[r2SCAN] Ru2ZrSn in P4/mmm: imaginary dielectric function ε2 (interband only) at 3 eV = 20, imaginary dielectric function ε2 (interband only) at 5 eV = 15
[r2SCAN] monoclinic Li2ZrSnSe4 in P2/m: imaginary dielectric function ε2 (interband only) at 3 eV = 7.3, imaginary dielectric function ε2 (interband only) at 5 eV = 13
[r2SCAN] hexagonal Sc3PdAu2In3 in P-62m: imaginary dielectric function ε2 (interband only) at 3 eV = 15, imaginary dielectric function ε2 (interband only) at 5 eV = 7.9
[r2SCAN] monoclinic Ca4Cu2Ga3 in C2/m: imaginary dielectric function ε2 (interband only) at 0.5 eV = 87, imaginary dielectric function ε2 (interband only) at 0.75 eV = 44, imaginary dielectric function ε2 (interband only) at 1 eV = 28, imaginary dielectric function ε2 (interband only) at 1.25 eV = 25, imaginary dielectric function ε2 (interband only) at 1.5 eV = 21, imaginary dielectric function ε2 (interband only) at 2 eV = 12
[r2SCAN+U] trigonal Sr3Fe2TiO9 in P-3m1: imaginary dielectric function ε2 (interband only) at 0.5 eV = 13, imaginary dielectric function ε2 (interband only) at 0.75 eV = 7.4, imaginary dielectric function ε2 (interband only) at 1 eV = 10, imaginary dielectric function ε2 (interband only) at 1.25 eV = 9.2, imaginary dielectric function ε2 (interband only) at 1.5 eV = 6.6, imaginary dielectric function ε2 (interband only) at 2 eV = 2.7
[r2SCAN] tetragonal Y2Ni4PdAs3 in P-4m2: imaginary dielectric function ε2 (interband only) at 3 eV = 11, imaginary dielectric function ε2 (interband only) at 5 eV = 7.7
[r2SCAN] cubic CaYRh4 in F-43m: imaginary dielectric function ε2 (interband only) at 3 eV = 12, imaginary dielectric function ε2 (interband only) at 5 eV = 6.3
[r2SCAN] hexagonal ordered Hf0.75Zr0.25N in P6_3/mmc: imaginary dielectric function ε2 (interband only) at 0.5 eV = 92, imaginary dielectric function ε2 (interband only) at 0.75 eV = 94, imaginary dielectric function ε2 (interband only) at 1 eV = 65, imaginary dielectric function ε2 (interband only) at 1.25 eV = 33, imaginary dielectric function ε2 (interband only) at 1.5 eV = 23, imaginary dielectric function ε2 (interband only) at 2 eV = 10
[r2SCAN] tetragonal Ti5Ru3 in P4/mmm: imaginary dielectric function ε2 (interband only) at 0.5 eV = 63, imaginary dielectric function ε2 (interband only) at 0.75 eV = 33, imaginary dielectric function ε2 (interband only) at 1 eV = 23, imaginary dielectric function ε2 (interband only) at 1.25 eV = 26, imaginary dielectric function ε2 (interband only) at 1.5 eV = 29, imaginary dielectric function ε2 (interband only) at 2 eV = 35
[r2SCAN] MgTa4Ru5 in P4/mmm: imaginary dielectric function ε2 (interband only) at 3 eV = 27, imaginary dielectric function ε2 (interband only) at 5 eV = 13
[r2SCAN] EuPd3 in Pm-3m: imaginary dielectric function ε2 (interband only) at 3 eV = 15, imaginary dielectric function ε2 (interband only) at 5 eV = 9.3
[r2SCAN+rVV10] monoclinic Ba3Ni2Sb4 in C2/m: imaginary dielectric function ε2 (interband only) at 0.5 eV = 21, imaginary dielectric function ε2 (interband only) at 0.75 eV = 14, imaginary dielectric function ε2 (interband only) at 1 eV = 11, imaginary dielectric function ε2 (interband only) at 1.25 eV = 9.2, imaginary dielectric function ε2 (interband only) at 1.5 eV = 8.5, imaginary dielectric function ε2 (interband only) at 2 eV = 8.3
[r2SCAN] tetragonal La2Ni4Ge3Sb in P4mm: imaginary dielectric function ε2 (interband only) at 3 eV = 8.9, imaginary dielectric function ε2 (interband only) at 5 eV = 11
[r2SCAN] tetragonal K2Au in I4/mcm: imaginary dielectric function ε2 (interband only) at 3 eV = 3.7, imaginary dielectric function ε2 (interband only) at 5 eV = 2.2
[r2SCAN] tetragonal RuRh2Pt in I-4m2: imaginary dielectric function ε2 (interband only) at 0.5 eV = 276, imaginary dielectric function ε2 (interband only) at 0.75 eV = 114, imaginary dielectric function ε2 (interband only) at 1 eV = 68, imaginary dielectric function ε2 (interband only) at 1.25 eV = 55, imaginary dielectric function ε2 (interband only) at 1.5 eV = 47, imaginary dielectric function ε2 (interband only) at 2 eV = 33
[r2SCAN] rhombohedral Mg6PtAu in R-3m: imaginary dielectric function ε2 (interband only) at 3 eV = 6.8, imaginary dielectric function ε2 (interband only) at 5 eV = 3.5